DFT results

formula & space group & method & result \\
\hline
hexagonal ZrRhGa & No. 194 & r2SCAN & volume of the conventional unit cell (Z = 2) 98.90 Å³ \\
AgTlO2 & R-3m & SevenNet-0 (machine-learned potential) & unit cell volume (hexagonal axes) 205.2 Å³; number of atoms in the cell 12 \\
CrF3 & R-3c & PBE & cell volume V (hexagonal axes) 301.2 Å³; number of formula units Z 6 \\
hexagonal CsSc$_2$PaS$_4$ & No. 187 & r2SCAN & volume of the unit cell (8 atoms) 180.7 Å³ \\
rhombohedral MnCo & No. 166 & r2SCAN & unit cell volume (hexagonal axes, 12 atoms) 147.0 Å³ \\
orthorhombic YScTi$_2$V$_2$Ir$_4$ & No. 21 & r2SCAN & cell volume 363.0 Å³; number of atoms in the cell 20 \\
orthorhombic PtPdAuIn & No. 25 & PBE & unit cell volume (Z = 1) 68.93 Å³ \\
rhombohedral CuSbS$_2$ & No. 160 & r2SCAN & unit cell volume (hexagonal axes) 262.7 Å³; number of atoms in the cell 12 \\
cubic GaTe & No. 216 & LDA & unit cell volume 263.3 Å³; number of atoms in the cell 8 \\
HfZrTi2Si4 & Pmmm & PBEsol & volume of the conventional unit cell 125.6 Å³; number of atoms in the cell 8 \\
tetragonal NiAlGe & No. 139 & r2SCAN & unit cell volume 178.6 Å³; number of atoms in the cell 12 \\
beta-NbPO$_5$ & No. 62 & PET-OMat-S+D3(BJ) (machine-learned potential) & unit cell volume (28 atoms) 420.1 Å³ \\
orthorhombic Ca$_6$Au$_5$P & No. 71 & r2SCAN & cell volume 555.8 Å³; number of formula units Z 2; volume per atom 23.16 Å³ \\
La8Ac3TlPo12 & P-3m1 & r2SCAN & cell volume (Z = 1) 913.7 Å³; volume per atom 38.07 Å³ \\
orthorhombic Au$_2$S$_3$ & No. 43 & PBE & unit-cell volume (40 atoms) 857.2 Å³; volume per atom 21.43 Å³ \\
tetragonal XeCl$_2$ & No. 139 & r2SCAN+D3(BJ) & unit cell volume 260.7 Å³; number of formula units Z 2 \\
antiperovskite Ca$_3$PbO & - & r2SCAN & conventional cell volume (5 atoms) 113.8 Å³ \\
monoclinic Ag$_2$CrV$_2$S$_6$ & No. 12 & r2SCAN & conventional cell volume (Z = 2) 437.8 Å³ \\
orthorhombic CaFeAlO$_4$ & No. 37 & PBE+U & unit cell volume (Z = 8) 847.8 Å³ \\
monoclinic CaAs$_2$ & No. 11 & r2SCAN & cell volume 139.0 Å³; number of formula units Z 2 \\
monoclinic In$_3$Ga$_4$PAs$_6$ & No. 8 & r2SCAN & unit cell volume 692.0 Å³; number of atoms in the cell 28 \\
monoclinic ScMgP$_8$ & No. 5 & PBEsol & cell volume V (Z = 2) 381.0 Å³; volume per atom 19.05 Å³ \\
orthorhombic LiGdHfO$_4$ & No. 62 & r2SCAN+rVV10 & unit cell volume (Z = 4) 334.3 Å³ \\
cubic InN & - & vdW-DF-cx & unit cell volume (Z = 4) 128.1 Å³ \\